Simulation summary

[HSE06+SOC] BaMg₂FeH₈ (P3̄m1, #164), p-type transport (remark: The holes are so heavy that they may hop rather than move in bands, which the calculation assumes): S (300 K, doping 1e+18 cm⁻³) = 796 uV/K, S (300 K, doping 1e+19 cm⁻³) = 598 uV/K, S (300 K, doping 1e+20 cm⁻³) = 400 uV/K, S (300 K, doping 1e+21 cm⁻³) = 203 uV/K
[r²SCAN with HSE06 band edges] Sr₂Ti₃O₈ (C2/m, #12), Nb dopant on a Ti site (Nb_{Ti}), Wyck. 4h, x/a = 0, y/b = 0.27, z/c = 0.5 (remark: further charges may be stable): emission bandwidth at room temperature for hole capture by a center of charge 0 = 0.65 eV
[r²SCAN+rVV10] PbGaF7 (Imma): magnetic moment per atom = 0.00 μB per atom
[DFT-r2SCAN] Ba2Mg6Al (C2/m): Mg–Al nearest-neighbor distance = 2.84 angstrom, nearest-neighbour spacing d(Mg–Mg) = 2.97 angstrom, Ba–Mg nearest-neighbor distance = 3.64 angstrom
[r²SCAN+U+rVV10] RbMgMnCl5 (C2/c): calculated energy gap = 4.94 eV
[DFT-HSE06] Sn₃₃.₃₃O₆₆.₆₇ glass (at.%), C dopant on an O site (C_{O}), mean value for the sites sampled (remark: this method failed its lab check; a learned potential made the glass; only 2 of 6 sites gave a value): (+1/+2) level relative to the valence band maximum = 3.27 eV, (+1/+2) level's depth below the conduction band minimum = -0.89 eV, (0/+1) level relative to the valence band maximum = 2.33 eV, (0/+1) level's depth below the conduction band minimum = 0.05 eV, (-2/-1) level relative to the valence band maximum = 3.34 eV, (-2/-1) level's depth below the conduction band minimum = -1.03 eV
[DFT-r2SCAN] Y₂Mo₃O₁₂ (P4̄2₁m, #113): Kurtz–Perry effective second-harmonic generation coefficient d_KP = 1.49 pm/V, maximum SHG coefficient d for parallel pump and harmonic polarizations = 2.03 pm/V, Miller's ratio = 0.135 pm/V
[DFT-r2SCAN] K₂U₃Te₄O₁₈ (P1̄, #2): elastic constant C24 = -3.0 GPa, elastic constant C25 = -2.5 GPa, elastic constant C26 = 10.8 GPa, elastic constant C34 = -14.3 GPa, elastic constant C35 = -8.2 GPa, elastic constant C36 = -2.2 GPa